Q: What does DFT-HSE06 give for BaSn2VF8 (barium tin vanadium fluoride) (space group P-1, No. 2)?
A: The theoretical band gap is 1.99 eV.

Q: What does r2SCAN+SOC give for MoZr5C2N4 (space group P-6m2, No. 187)?
A: The theoretical band gap is 0.00 eV.

Q: What does DFT-HSE06 give for magnesite (MgCO3) (space group R-3c, No. 167)?
A: The theoretical band gap is 7.16 eV.

Task: estimate the DFT-HSE06 result for Mg3CdCl8 (space group R-3m).
Answer: theoretical band gap 5.62 eV

Task: estimate the DFT-HSE06 result for Al2ScCON (space group R3m, No. 160).
Answer: theoretical band gap 2.19 eV

Q: What does DFT-HSE06 give for Mg2CdTe3 (magnesium cadmium telluride) (space group Cc, No. 9)?
A: The theoretical band gap is 2.71 eV.

Q: What does DFT-r2SCAN give for AgCd2GaS4 (silver cadmium gallium sulfide) (space group Pm, No. 6) (lattice parameters set to AgCd2GaSe4 values)?
A: The theoretical band gap is 0.00 eV.
In experiments on AgCd2GaS4 (orthorhombic), the optical gap is 2.15 eV (300 K, n-type).

Q: What does TASK give for Mg3ZnSe4 (magnesium zinc selenide) (space group P-43m, No. 215)?
A: The theoretical band gap is 4.03 eV.

Q: What does DFT-HSE06 give for ScNb4S8 (space group P63/mmc)?
A: The theoretical band gap is 0.00 eV.

Q: What does MGGAC give for GeIBr2 (space group C2/m, No. 12) (pressurized to 3 GPa)?
A: The theoretical band gap is 2.94 eV.

Q: What does DFT-HSE06 give for KCuUTe3 (potassium copper uranium telluride) (space group Cmcm, No. 63)?
A: The theoretical band gap is 1.57 eV.

Task: estimate the DFT-HSE06 result for ZnK2Si4O10 (space group P212121, No. 19).
Answer: theoretical band gap 6.20 eV

Q: What does r2SCAN+U give for Na2FeSO4F3 (space group P21/m, No. 11)?
A: The theoretical band gap is 2.68 eV.

Q: What does DFT-HSE06 give for Cs2TlCrBr6 (cesium thallium chromium bromide) (space group Fm-3m, No. 225)?
A: The theoretical band gap is 2.55 eV.

Q: What does DFT-HSE06 give for In4AlPAs4 (space group Cm) (-1% biaxial strain in the (001) plane)?
A: The theoretical band gap is 0.99 eV.

Task: estimate the DFT-HSE06 result for Mn4FeO8 (manganese iron oxide) (space group C2/m, No. 12).
Answer: theoretical band gap 1.46 eV

Task: estimate the DFT-r2SCAN result for intermetallic CePdHg (space group P-62m, No. 189).
Answer: theoretical band gap 0.00 eV

Q: What does DFT-PBEsol give for intermetallic La3ZnGa2 (space group P4/mmm, No. 123)?
A: The theoretical band gap is 0.00 eV.

Task: estimate the DFT-HSE06 result for LiScNbCoCu2Al3 (space group Pm).
Answer: theoretical band gap 0.00 eV

Q: What does GW (G0W0@r2SCAN) give for BaCaTi2O6 (barium calcium titanium oxide) (space group R3, No. 146)?
A: The theoretical band gap is 5.35 eV.

Q: What does DFT-HSE06 give for Cd3ZnSe4 (cadmium zinc selenide) (space group P-43m, No. 215)?
A: The theoretical band gap is 1.70 eV.

Task: estimate the DFT-HSE06 result for AgSnF3 (space group P1).
Answer: theoretical band gap 2.73 eV

Task: estimate the DFT-HSE06 result for intermetallic Y3CoAl3Sn2 (space group P-62m, No. 189).
Answer: theoretical band gap 0.00 eV

Q: What does DFT-HSE06 give for Be2PoTe (space group I-42d, No. 122)?
A: The theoretical band gap is 2.35 eV.

Q: What does SCAN0 give for Ba2H2O2ClBr (space group P3m1, No. 156)?
A: The theoretical band gap is 6.88 eV.

Task: estimate the HSE06+D3 result for C15H30InN3O3S3 (space group P-1) (at 1.5 GPa) (remark: doubtful: the cell isn't fully relaxed).
Answer: theoretical band gap 4.96 eV

Q: What does r2SCAN+rVV10 give for Y2TiO3(O2)2 (space group Immm)?
A: The theoretical band gap is 0.89 eV.

Task: estimate the DFT-HSE06 result for intermetallic Y2RuSn2 (space group C2/m, No. 12).
Answer: theoretical band gap 0.00 eV

Q: What does DFT-r2SCAN give for Gd2Sr2Ge2O (space group I4/mmm, No. 139)?
A: The theoretical band gap is 0.00 eV.

Q: What does DFT-HSE06 give for YF3 (yttrium fluoride) (space group P63/m, No. 176)?
A: The theoretical band gap is 10.43 eV.

Task: estimate the DFT-r2SCAN result for intermetallic Mg13Ga16 (space group I-43m, No. 217).
Answer: theoretical band gap 0.00 eV

Q: What does DFT-HSE06 give for Ba4AsSe3 (space group I4/mmm, No. 139)?
A: The theoretical band gap is 0.00 eV.